Simulation summary

| Compound | Symmetry | Functional | Remark | Result |
|---|---|---|---|---|
| Ti$_3$ZrO$_8$ | P$\bar{4}$m2 | GGA-PBEsol | - | cell volume 144.3 Å³; number of formula units Z 1 |
| ordered In$_{0.25}$Ga$_{0.75}$N | Pm | LDA | - | conventional cell volume 98.34 Å³; number of atoms in the cell 8 |
| Mg$_6$SiGe$_2$ | Immm | MACE-MPA-0+D3(BJ) (machine-learned potential) | - | cell volume V 371.6 Å³; number of formula units Z 2 |
| SnIn$_2$Cu$_6$Rh$_3$ | C2/m | optPBE-vdW | - | unit cell volume 357.3 Å³; number of formula units Z 2; volume per atom 14.89 Å³ |
| NbZnAgO$_4$ | I$\bar{4}$ | r²SCAN | - | cell volume V (Z = 2) 230.6 Å³ |
| ZnLi$_3$ | P4/mmm | HSE12 | doubtful: it relaxed to a cell whose proportions differ from the given one's by over 8% | unit-cell volume 70.30 Å³; number of atoms in the cell 4 |
| ordered Cd$_{0.75}$Zn$_{0.25}$Se | P3m1 | GGA-PBE | - | unit cell volume (8 atoms) 223.1 Å³; volume per atom 27.89 Å³ |
| CdGaInO$_4$ | R3m | r²SCAN | - | unit cell volume (hexagonal axes, Z = 3) 267.3 Å³ |